Simulation summary

DFT (LDA) gives cubic Mg3 Y1 (Pm-3m) a frequency of the lowest Γ-point optical mode (negative values denote imaginary frequencies) of 163.1 cm^-1.

r2SCAN+U gives tetragonal Ba1 Cu2 O8 V2 (I-42d) a K_0 of 67 GPa.

r2SCAN with spin–orbit coupling gives LaAlGe (I41md) (remark: The undoped crystal's own electrons and holes change the coefficient by 10 μV/K or more up to 10²⁰ per cm³ at 300 K, up to 10²¹ at 600 K and up to 10²¹ at 900 K, and the second set's often at heavier doping and lower temperature too. Those values, of which some even have their sign reversed, hang on the overlap, and on giving electrons and holes the same relaxation time. r2SCAN can close a real gap. HSE06 gives these bands no gap) a S_undoped(300 K) of -8 μV K⁻¹, a S_undoped(600 K) of 1 μV K⁻¹ and a S_undoped(900 K) of -2 μV K⁻¹.

DFT (r2SCAN) gives monoclinic Cu7 Pd5 (C2/m) a maximum ρλ over the transport axes of 11.8 ×10⁻¹⁶ Ω m².